Computed values

- Sr₅AuP in P2₁/m: DFT (r2SCAN) energy above hull (E_hull) 42 meV atom⁻¹, cohesive energy E_c 2.93 eV per atom, DOS at E_F 0.44 per eV per atom, bare linear specific-heat coefficient γ_b 7.21 mJ/(mol K²), calculated density 3.73 g cm⁻³, ΔE_f with SOC -0.673 eV per atom
- YCuP₂ in Fmm2: DFT (r2SCAN) energy above hull (E_hull) 28 meV atom⁻¹, cohesive energy E_c 4.68 eV per atom, DOS at E_F 0.16 per eV per atom, bare linear specific-heat coefficient γ_b 1.56 mJ/(mol K²), calculated density 5.23 g cm⁻³
- Au₈Al₃ phase: DFT (r2SCAN) relative formation volume -1.98 %, ΔH_f -288 kJ/mol, energy above competing phases -2.1 kJ/mol, tensile modulus 98.1 GPa, bulk modulus (K) 143 GPa, shear modulus (μ) 35 GPa
- AuInCrTe₃ in Cmcm: r2SCAN+rVV10 energy above hull (E_hull) 79 meV atom⁻¹, cohesive energy E_c 3.24 eV per atom, DOS at E_F 0.37 per eV per atom, bare linear specific-heat coefficient γ_b 5.22 mJ/(mol K²), calculated density 7.92 g cm⁻³, ΔE_f with SOC -0.281 eV per atom
- CsMoTeO₆ in P312: PBEsol+DMFT linear specific heat coefficient γ 7.650 mJ/(mol K²)
- rock-salt YP: DFT (r2SCAN) heat capacity at constant volume (50 K) 9.0 J/(mol K), heat capacity at constant volume (100 K) 26.0 J/(mol K), heat capacity at constant volume (200 K) 41.2 J/(mol K), heat capacity at constant volume (298 K) 45.6 J/(mol K), heat capacity at constant volume (600 K) 48.8 J/(mol K), heat capacity at constant volume (1000 K) 49.4 J/(mol K)
- MnRh₄Zn₃ in Pmmm: DFT (r2SCAN) energy above hull (E_hull) 7 meV atom⁻¹, cohesive energy E_c 4.12 eV per atom, DOS at E_F 0.55 per eV per atom, bare linear specific-heat coefficient γ_b 10.32 mJ/(mol K²), calculated density 10.27 g cm⁻³
- MnFeB₂ in Amm2: r2SCAN, harmonic edge wavenumber ratio ν_high/ν_low for the first gap in the r2SCAN lattice vibration spectrum (1 in the absence of a gap) 1.39, r2SCAN-calculated energy of zero-point motion 78.9 meV atom⁻¹, r2SCAN vibrational entropy at 298 K 57.2 J/(mol K)
- Sc₄PTeSe₂ in P2/m: DFT (r2SCAN) energy above hull (E_hull) 60 meV atom⁻¹, cohesive energy E_c 5.03 eV per atom, DOS at E_F 0.49 per eV per atom, bare linear specific-heat coefficient γ_b 9.20 mJ/(mol K²), calculated density 4.84 g cm⁻³, ΔE_f with SOC -1.672 eV per atom
- non-crystalline 50SiO₂–50Na₂O (mol%): r2SCAN+rVV10 (remark: a learned potential made the glass; the cells have voids) vibrational entropy at 300 K 2.48 k_B per atom, zero-point energy 74.5 meV atom⁻¹
- NaLi₄F₅ in R3̄m: r2SCAN, harmonic edge wavenumber ratio ν_high/ν_low for the first gap in the r2SCAN lattice vibration spectrum (1 in the absence of a gap) 1, r2SCAN-calculated energy of zero-point motion 57.0 meV atom⁻¹, r2SCAN vibrational entropy at 298 K 191 J/(mol K), volumetric lattice heat capacity C_V/V at 298 K from r2SCAN harmonic phonons 3.92 MJ/(m³·K)
- Y₇ZrW₄N₁₆ in P1̄: r2SCAN, quasi-harmonic to first order, at constant pressure, with the electrons' part, if any r2SCAN isobaric heat capacity at 300 K 532 J/(mol K)